Calculated properties

We ran MEAM (force field) on Fe3CoNi12 (P4/mmm) and found that its cell volume V is 178.7 Å³ and its number of atoms in the cell is 16.

We ran PET-OMat-S (machine-learned potential) on Co2Cu2Al (I4/mmm) and found that its cell volume V is 115.5 Å³ and its number of atoms in the cell is 10.

When Ba2SrHgO4 (P2/m) is calculated with SCAN+rVV10, the cell volume V (8 atoms) is 152.1 Å³ and the volume per atom is 19.01 Å³.

We ran PBEsol on Ba3SrTa2O9 (P63/mmc) and found that its cell volume V is 492.1 Å³ and its number of atoms in the cell is 30.

When RbErTe2 (R-3m) is calculated with r2SCAN+rVV10, the cell volume V (hexagonal axes) is 432.5 Å³ and the number of formula units Z is 3.

When BaHgGeS4 (Ama2) is calculated with r2SCAN+rVV10, the cell volume V (28 atoms) is 741.4 Å³.

We ran PBE on ordered Mg0.5Zn0.5O (Pmn21) and found that its cell volume V is 98.04 Å³, its number of atoms in the cell is 8 and its volume per atom is 12.25 Å³.

We ran r2SCAN on Ti4FeSb2 (I4/mcm) and found that its cell volume V is 521.1 Å³ and its number of formula units Z is 4.

We ran PBEsol on Ru2Ni (C2/m) and found that its cell volume V (Z = 4) is 149.4 Å³.

We ran r2SCAN on A15 Mo3Al (Pm-3n) and found that its cell volume V (8 atoms) is 121.0 Å³.

We ran GFN1-xTB (tight binding) on Ti8C3N (C222) and found that its cell volume V (Z = 2) is 302.9 Å³.

When ScPd3Ga (Cmcm) is calculated with r2SCAN, the cell volume V (20 atoms) is 313.6 Å³.

When BaMn2P2 (I4/mmm) is calculated with r2SCAN+rVV10, the cell volume V (10 atoms) is 209.2 Å³.

We ran r2SCAN+rVV10 on InTeF7 (P-1) and found that its cell volume V is 273.4 Å³ and its number of formula units Z is 2.

When chalcopyrite MgSiP2 is calculated with r2SCAN, the cell volume V is 332.4 Å³, the number of atoms in the cell is 16 and the volume per atom is 20.78 Å³.

We ran PBE on TiNbN2 (P4/mmm) and found that its cell volume V is 40.85 Å³ and its number of atoms in the cell is 4.

We ran r2SCAN on InThNSe2 (P21/m) and found that its cell volume V is 230.6 Å³, its number of formula units Z is 2 and its volume per atom is 23.06 Å³.

When BaPdH3 (Pm-3m) is calculated with r2SCAN, the cell volume V (Z = 1) is 62.70 Å³.

When Ni4Cu3In7 (P3m1) is calculated with PBEsol (remark: doubtful), the cell volume V (Z = 1) is 266.8 Å³.

We ran PBEsol on Sc5InN6 (P2/m) and found that its cell volume V (12 atoms) is 136.5 Å³.

When Pb2Mn3O8 (C2/m) is calculated with r2SCAN+U+rVV10, the cell volume V (26 atoms) is 337.7 Å³.

We ran r2SCAN+rVV10 on Na2CeGeTe4 (P2/m) and found that its cell volume V is 245.9 Å³ and its number of atoms in the cell is 8.

When fluorite-type AuGa2 is calculated with r2SCAN, the cell volume V (Z = 4) is 226.9 Å³.

We ran PBEsol on PbVO3Cl (Pnma) and found that its cell volume V is 376.6 Å³ and its number of atoms in the cell is 24.